{"formula": "Sc₃WRu₄", "sg": "R3̄m, no. 166", "xc": "r2SCAN", "free-carrier plasma energy without interband screening [eV]": 4.66, "lowest volume plasmon energy Ep [eV]": 11.41, "absorptance averaged over the solar spectrum in the opaque limit [%]": 44, "visible transmittance T_vis at a film thickness of 10 nm [%]": 16, "width of the hyperbolic frequency range [eV]": 0.00, "interband ε2 averaged over 800–2500 nm": 21}
{"formula": "NbAs (001) [I4₁md]/BaSnO₃ (110) [Pm3̄m]", "xc": "r2SCAN+rVV10", "shortest film–substrate distance [Å]": 1.83, "interface dipole Δ [eV]": -0.165}
{"formula": "CsRb(IO₃)₂", "sg": "Pm, no. 6", "xc": "r2SCAN", "size of the Rb NMR quadrupolar coupling CQ [MHz]": 5.12, "position of the highest-frequency peak in the rubidium NQR spectrum [MHz]": 2.75}
{"formula": "skutterudite CoAs₃", "xc": "r2SCAN", "size of the As NMR quadrupolar coupling CQ [MHz]": 105, "position of the highest-frequency peak in the arsenic NQR spectrum [MHz]": 56.0}
{"formula": "CuHg₂InSe₄", "sg": "I4̄, no. 82", "case": "biaxial ε∥ = +1%, (001) plane", "xc": "BEEF-vdW", "atomic volume [Å3/atom]": 29}
{"formula": "YTlGeBr₆", "case": "thin (112̄0)-oriented layer, ~14 Å thick, indexed on the ordered crystal's axes, outermost Br replaced by Cl", "xc": "LDA", "IP [eV]": 6.7}
{"formula": "Cs₄MnS₄", "sg": "P4₂/nmc, no. 137", "xc": "r2SCAN+rVV10", "net magnetic moment μ [μ_B/atom]": 0.3}
{"formula": "Fe₂Co₃", "sg": "C2/m, no. 12", "xc": "r2SCAN", "net magnetic moment μ [μ_B/atom]": 2.3}
{"formula": "a-Al₀.₉Sn₀.₁O₁.₁₃N₀.₂₈ in contact with GaN", "xc": "r2SCAN with hybrid band edges", "remark": "a learned potential made the glass; this method failed a lab check: barrier for electrons", "ΔEc (barrier for electrons) [eV]": 1.04}
{"formula": "corundum Al₂O₃", "case": "Snᵢ migration, q = +4", "xc": "HSE06", "remark": "1 of the search's elastic bands or relaxations gave no result, which could hide a lower path; In r2SCAN a form with the displaced host atom further from the guest, or the host further rearranged, lies up to 0.4 eV below the lowest compact form; r2SCAN's value in the smaller cell, where this and the later corrections are taken, differs from the larger cell's by 0.21 eV; this method missed its lab check", "activation energy for 3D migration [eV]": 3.81}
{"formula": "FePd₂F₈", "sg": "C2/m, no. 12", "xc": "r2SCAN+U", "elastic constant C11 [GPa]": 137, "elastic constant C12 [GPa]": 34.6, "elastic constant C13 [GPa]": 23.2, "elastic constant C22 [GPa]": 179, "elastic constant C23 [GPa]": 27.3, "elastic constant C33 [GPa]": 82.6}
{"formula": "Ag₃Au", "sg": "I4/mmm, no. 139", "xc": "r2SCAN", "Fermi-level density of states g(EF) in the presence of SOC [per eV per atom]": 0.25}
{"formula": "Heusler Rh₂MnSn", "sg": "Fm3̄m, no. 225", "xc": "r2SCAN", "spectral width of the hyperbolic region [eV]": 0.00, "C*": 6, "CIELAB L*": 72, "CIE a*": -2, "yellowness (b*)": 5, "lowest plasma energy Ep over electric-field directions [eV]": 4.86}
{"formula": "RbLiZn2O3", "sg": "P42/mnm", "xc": "r2SCAN", "high-frequency dielectric constant": 3.54, "ε_ion": 6.00, "refraction index": 1.88, "optical anisotropy Δn": 0.013, "electronic zero-frequency reflectivity R(0)": 0.094, "αe [Å³ per formula unit]": 9.95}
{"formula": "BaPb₂MnCl₈", "sg": "P2/m, no. 10", "xc": "r2SCAN+U+rVV10 shifted to the HSE06 gap", "long-wavelength limit of the optical refractive index n∞": 1.89, "high-frequency dielectric constant": 3.59, "refractive index n (λ = 589 nm)": 1.94, "zero-frequency electronic birefringence Δn(0)": 0.051, "double refraction for 589 nm light": 0.053, "Abbe value": 25}
{"formula": "CaYbBr₄", "sg": "C2/m, no. 12", "xc": "r2SCAN shifted to the HSE06 gap+SOC", "threshold energy for direct absorption of 1 per micrometer [eV]": 2.80, "calculated absorption onset relative to the band gap [eV]": 0.01, "threshold energy for direct absorption of 10 per micrometer [eV]": 3.04, "direct-transition absorption coefficient α(589 nm) [per μm]": 0.00, "maximum theoretical PV efficiency for a 0.5-micrometer-thick absorber (direct absorption only) [%]": 7.0}
{"formula": "ordered GaAs₀.₇₅P₀.₂₅", "sg": "Amm2, no. 38", "xc": "HSE06", "maximum phonon frequency at Γ (simulation cell) [cm⁻¹]": 363.9, "energy of mixing ΔE_mix (reference states: GaAs and GaP, both in space group P42/mnm) [meV/atom]": 5.961}
{"formula": "Y₂Mo₃O₁₂", "sg": "P4̄2₁m, no. 113", "case": "Zr substituting for Y, at the chemical potential limit most favorable to the defect", "xc": "r2SCAN with HSE06 band edges", "remark": "further charges may be stable", "formation energy E_f of the defect with charge +1 for a Fermi level at the top of the valence band [eV]": -2.64, "formation energy E_f of the defect with charge 0 for a Fermi level at the top of the valence band [eV]": 1.14}
{"formula": "Ge₅Si₇", "sg": "P3m1, no. 156", "xc": "r2SCAN", "average electron effective mass [mₑ]": 0.27}
{"formula": "ZrCr₂", "sg": "I4₁/amd, no. 141", "xc": "r2SCAN, from the Fermi surface", "mean plasma frequency [eV]": 2.74}
{"formula": "CaPd₆Ga₄", "sg": "P6̄m2, no. 187", "xc": "r2SCAN", "shear elastic modulus [GPa]": 48.2, "Young modulus [GPa]": 129, "Poisson's ratio": 0.34, "volumetric mass density [g/cm3]": 8.86, "bulk modulus of elasticity [GPa]": 135, "AU": 0.18}
{"formula": "LaAu₃B", "sg": "Pm3̄m, no. 221", "xc": "HSE06", "lowest zone-center optical phonon frequency (negative if imaginary) [cm⁻¹]": -109.6}
{"formula": "SnIrSe", "sg": "P21/c", "xc": "r2SCAN", "r²SCAN bandgap excluding SOC [eV]": 0.55}
{"formula": "orthorhombic RuB₂", "xc": "mBEEF", "DOS within ~0.2 eV of EF [states/eV per atom]": 0.186}